formula	space group	case	experiment	functional	remark	result
amorphous (ZnO)0.547(SiO2)0.335(In2O3)0.117	-	-	-	r2SCAN+rVV10	a learned potential made the glass	glass-limit thermal conductivity at room temperature from Cahill's formula 0.95 W/mK; Cahill–Pohl κ_min in the high-temperature limit 1.1 W/mK; longitudinal sound velocity 5.15 km s⁻¹; transverse elastic wave velocity 2.58 km s⁻¹
SnAgAu2	Fm-3m	-	-	r²SCAN	-	real part of the dielectric function at 633 nm -14; imaginary dielectric function ε2(633 nm) 38
SnZnAg2Te3S	Cm	-	-	HSE06+SOC	-	intrinsic Seebeck coefficient along the direction of highest electrical conductivity at room temperature -67 μV/K; intrinsic Seebeck coefficient along the direction of highest electrical conductivity at 600 K -3 μV/K; intrinsic Seebeck coefficient along the direction of highest electrical conductivity at 900 K 44 μV/K; Seebeck coefficient S of the undoped material at room temperature along the axis of second-highest conductivity -665 μV/K; Seebeck coefficient S of the undoped material at 600 K along the axis of second-highest conductivity -418 μV/K; Seebeck coefficient S of the undoped material at 900 K along the axis of second-highest conductivity -344 μV/K
Fe6Zn2B	Fm-3m	-	-	r²SCAN	-	avg. Bader charge (Fe) 0.15 e; avg. Bader charge (Zn) 0.01 e; avg. Bader charge (B) -0.92 e
Pd6CoFe	P4/mmm	at p = 2.5 GPa	-	GGA-PBEsol	-	total magnetic moment per atom 0.90 μB/atom
RuBi2O6 (001) surface	C2/m	Bi termination above O, from the bulk band edges	-	r²SCAN	-	surface ionization potential 4.84 eV
CsRbSn2O3	R-3m	-	-	DD-PBE0	-	computed smallest direct gap 2.217 eV; median of the energy distribution of optical transitions 6.324 eV
B2O3	Aea2	-	-	HSE	-	total magnetic moment per atom 0.00 μB/atom
ordered PbSnTe0.5SSe0.5	Cm	-	-	r²SCAN	doubtful	harmonic mean of the directional hole effective masses 0.114 m_e
TaHfC2	R-3m	-	-	r²SCAN	-	bulk elastic modulus 294 GPa
IrScAs	P-62m	-	-	r²SCAN	-	Drude plasma frequency 2.57 eV; root mean square (RMS) electron velocity on the Fermi surface 2.89 ×10⁵ m/s; product of resistivity and mean free path 25.0 ×10⁻¹⁶ Ω m²; plasma frequency along the direction where it is lowest 1.56 eV; Drude plasma energy (maximum over directions) 3.88 eV; ρλ product along the best axis 12.9 ×10⁻¹⁶ Ω m²
V9Ta4	R-3m	-	-	r²SCAN	metallic, and in good metals electrons carry most of the heat	B/G 3.89; longitudinal wave speed cL 5.10 km s⁻¹; transverse speed of sound 2.23 km s⁻¹; Debye-averaged speed of sound 2.52 km s⁻¹; θD 305 K; minimum phonon thermal conductivity 0.88 W/mK
Ni3Nb	Pmmn	temperature: 600 K	-	r²SCAN	metallic, and in good metals electrons carry most of the heat; by r2SCAN, their part is 30 W/(m K) at 300 K; the lattice part leaves out scattering by electrons, so may be too high	a-axis lattice thermal conductivity 6.8 W/mK; phonon thermal conductivity along b 7.8 W/mK; LTC along the c-axis 6.0 W/mK
Sc2AgS4	Fd-3m	-	-	r²SCAN	-	C11 85.9 GPa; C12 65.3 GPa; C44 22.1 GPa
V3Fe2P6O24Te	P1	-	-	r2SCAN+U	-	energy above the ground-state hull 49 meV per atom; crystal density 3.60 g cm⁻³; ΔHf (incl. SOC) -2.280 eV per atom
PtRh3	C2/m	-	-	r²SCAN	-	avg. Bader charge (Rh) 0.08 e; avg. Bader charge (Pt) -0.25 e
Sm2SrO4	Fd-3m	-	-	r²SCAN	-	V/N 17.9 Å^3/atom
amorphous C58Si16N14H12 (2.920 g/cm3)	-	-	-	r2SCAN+rVV10	a learned potential made the glass	elastic modulus 349.680 GPa; mean coordination number ⟨r⟩ 3.516; mean bond length 1.616 angstrom; formation energy per atom 0.131 eV per atom; hydrostatic pressure P 13.004 GPa
PtNbSi (110) surface	Pnma	thickness t = 6.6 Å	-	EV93	-	WF 3.91 eV
InAl2As3	P1	P substituting for As (site 6 of 6), 1 in 12	-	DD-RSH-CAM	-	computed largest Eg near the Fermi energy 1.812 eV; computed E_LUMO − E_HOMO 1.812 eV
Mo	Im-3m	-	-	r²SCAN	-	vibrational contribution to the free energy at 50 K 36 meV per atom; vibrational contribution to the free energy at 100 K 34 meV per atom; vibrational contribution to the free energy at 200 K 20 meV per atom; vibrational contribution to the free energy at 298 K -5 meV per atom; vibrational contribution to the free energy at 600 K -123 meV per atom; vibrational contribution to the free energy at 1000 K -338 meV per atom
Ti8C5(01-12) (R-3m) grown on GeO2(100) (P42/mnm)	-	-	-	r2SCAN+rVV10	this method failed a lab check: work of separation	ideal work of separation (W_sep) 3.54 J/m2
C19H24N4O3	P1	-	-	r2SCAN+rVV10	-	V/N 8.7 Å^3/atom
CuInTiTe3	Cmcm	-	-	HSE	-	computed band-gap energy 0.00 eV
rhombohedral Ni3Se2	-	-	-	r²SCAN	-	lightness (L*) 82; CIELAB a* -1; CIE 1976 b* coordinate 7; C* (CIELAB color) 7
CdCN2	R-3m	N 1s core level, reference: TiN, in space group 225	-	r²SCAN	-	core-level binding energy referenced to the VBM 396.86 eV; ΔBE -0.31 eV; initial-state contribution to the core-level shift -1.83 eV; final-state relaxation component of ΔBE 1.52 eV
parakeldyshite (ZrNa2Si2O7)	P-1	(001) facet, NaO termination above SiO	-	r²SCAN	-	computed band gap at the surface 4.04 eV
AuRb4Br3	Cmmm	with the lattice vectors of Cs4AuBr3	-	PET-OMAD-S (machine-learned potential)	-	lowest optical phonon frequency at Γ (imaginary shown as negative) 29.26 cm⁻¹
beta-GaS	-	holes	-	r2SCAN+SOC	-	peak thermoelectric power factor per relaxation time at room temperature 7.7 ×10¹⁰ W/(m K² s); peak thermoelectric power factor per relaxation time at 600 K 17 ×10¹⁰ W/(m K² s)
FeB-type LaSi	-	-	formation enthalpy = -130 kJ/mol (298 K)	revPBE+D3	-	enthalpy of formation -0.80 eV per atom
Pb5Si3	Pm	-	-	r2SCAN+SOC	doubtful: it includes the strain energy of another functional's geometry	enthalpy of formation 0.40 eV per atom
C3H11ClNOP	P-1	-	-	r2SCAN+rVV10	-	C44 3.9 GPa; C55 7.6 GPa; C66 5.9 GPa; C14 0.4 GPa; C15 2.6 GPa; C16 -1.9 GPa